Computed values

When Li3BO3 in P21/c is calculated with DFT (r2SCAN), the theoretical Eg^dir is 6.13 eV.
We ran hybrid DFT (HSE06) on the dysprosium silver telluride DyAgTe₂ in #113 (remark: 4f levels left out) and found that its theoretical Eg^dir is 1.46 eV, its theoretical Eg (with SOC) is 1.35 eV and its theoretical smallest direct gap including spin–orbit coupling (SOC) is 1.39 eV.
When the potassium lanthanum bismuth telluride K₂LaBiTe₄ in #10 is calculated with hybrid DFT (HSE06), the theoretical Eg^dir is 2.23 eV, the theoretical Eg (with SOC) is 1.40 eV and the theoretical smallest direct gap including spin–orbit coupling (SOC) is 1.56 eV.
We ran hybrid DFT (HSE06) on MoLaO₄Br in #7 and found that its theoretical Eg^dir is 3.11 eV and its theoretical Eg (with SOC) is 3.03 eV.
When TiK₂Si₆O₁₅ in #9 is calculated with DFT (r2SCAN), the theoretical Eg^dir is 4.08 eV.
We ran hybrid DFT (HSE06) on the strontium titanium nitride Sr₄TiN₄ in #2 and found that its theoretical Eg^dir is 2.13 eV and its theoretical Eg (with SOC) is 1.94 eV.
We ran GW (G₀W₀@r2SCAN) on ZnNa₂SiO₄ in #7 and found that its theoretical Eg^dir is 6.74 eV, its QP weight at the VBM is 0.79, its QP weight at the CBM is 0.86, its theoretical Eg (with SOC) is 6.51 eV and its theoretical smallest direct gap including spin–orbit coupling (SOC) is 6.74 eV.
We ran hybrid DFT (HSE06) on La₂(C₃H₂O₆)₃·6H₂O in #155 and found that its theoretical Eg^dir is 5.85 eV and its theoretical Eg (with SOC) is 5.85 eV.
When Rb3Y2ScSe3S3 in Cm is calculated with hybrid DFT (HSE06), the theoretical Eg^dir is 3.33 eV.
We ran r2SCAN+rVV10 on In₄Hg₂O₂SeS₄Cl₂ in #6 and found that its theoretical Eg^dir is 0.49 eV.
We ran hybrid DFT (HSE06) on In₃Na₃GeO₈ in #166 and found that its theoretical Eg^dir is 3.76 eV and its theoretical Eg (with SOC) is 3.76 eV.
When the radium zinc iridium oxide Ra₂ZnIrO₆ in #225 is calculated with DFT (r2SCAN), the theoretical Eg^dir is 0.74 eV and the theoretical Eg (with SOC) is 0.48 eV.